First-principles data

* AuCrRh2 (P4/mmm): r2SCAN average chromium spin moment with its induced spin polarisation included 2.02 μB